First-principles data

GdCoAl5 [P4/mmm] by r2SCAN+rVV10 → formation energy -0.43 eV per atom
Ni1 Pd4 Zn3 [#123] by DFT-r2SCAN → formation energy -0.44 eV per atom
Al2 Co3 Cu1 [#123] by DFT-HSE06 (remark: doubtful: it includes the strain energy of another functional's geometry) → formation energy -0.18 eV per atom
Cs1 Li1 S4 Y2 [#63] by r2SCAN+rVV10 → formation energy -2.14 eV per atom
CdHg2Te3 [Cmc21] by vdW-DF3-opt1 → formation energy -0.16 eV per atom
N6 Si2 Ti3 [#164] by DFT-r2SCAN → formation energy -1.55 eV per atom
MgGaAlSe4 [I-4] by r2SCAN+rVV10 → formation energy -1.04 eV per atom
Ca1 Cl4 Ge1 [#5] by r2SCAN+rVV10 → formation energy -1.83 eV per atom
Co1 Ge1 Ni3 Pt2 Si5 [#25] by MACE-MPA-0 (machine-learned potential) → formation energy -0.41 eV per atom
CaPb2(BO3)2 [C2/m] by DFT-r2SCAN → formation energy -2.29 eV per atom
As1 Ba2 Ni2 P3 V2 [#5] by DFT-PBEsol → formation energy -0.89 eV per atom
LiAsN2 [I-42d] by DFT-PBEsol → formation energy -0.21 eV per atom
Cu1 Pd1 Sn1 [#139] by optB88-vdW (remark: doubtful: it includes the strain energy of another functional's geometry) → formation energy -0.25 eV per atom
Ba3Zr2O6 [I4/mmm] by DFT-r2SCAN → formation energy -3.17 eV per atom
Ca2 Li1 N2 Ni1 [#136] by DFT-r2SCAN → formation energy -0.76 eV per atom
C1 Ge2 Hf3 Pt3 [#119] by PET-OMAD-S (machine-learned potential) → formation energy -0.45 eV per atom
Fe7GaAl4 [P-3m1] by MACE-MPA-0 (machine-learned potential) → formation energy -0.25 eV per atom
Co1 Ta1 [#129] by SCAN+rVV10 (remark: doubtful: a missing or small moment may come from starting with too little spin, or none) → formation energy 0.01 eV per atom
spinel cadmium thioindate by r2SCAN+rVV10 → formation energy -0.82 eV per atom
Cd3 S4 Se1 Zn2 [#160] by BEEF-vdW → formation energy -0.71 eV per atom
Rh5 Sr1 Y4 [#123] by DFT-r2SCAN → formation energy -0.73 eV per atom
Ag3 In1 Y4 [#166] by DFT-r2SCAN → formation energy -0.40 eV per atom
monoclinic B2S3 [P21/c] by DFT-PBEsol → formation energy -0.39 eV per atom [experiment: formation enthalpy = -252.3 kJ/mol (monoclinic, 298 K)]
Pb4SnSSe4 [C2/m] by optB88-vdW (remark: doubtful: it includes the strain energy of another functional's geometry) → formation energy -0.66 eV per atom
Hf2ZnGe4 [Cmcm] by DFT-r2SCAN → formation energy -0.41 eV per atom
Al1 Sr1 Zn3 [#107] by DFT-HSE06 → formation energy -0.20 eV per atom
KCo2SbCl8 [R-3] by r2SCAN+U+rVV10 → formation energy -1.16 eV per atom
Hf1 Sc2 Te6 Tl2 [#12] by r2SCAN+rVV10 → formation energy -1.04 eV per atom
Ca8CuAu2 [Cm] by DFT-r2SCAN → formation energy -0.30 eV per atom
Cs2KRhF6 [Fm-3m] by DFT (LDA) → formation energy -2.58 eV per atom
Cr1 Mg14 Mn1 O16 [#47] by r2SCAN+U → formation energy -2.88 eV per atom
In2AlS4 [I-4] by r2SCAN+D3(BJ) (remark: doubtful: it includes the strain energy of another functional's geometry) → formation energy -0.84 eV per atom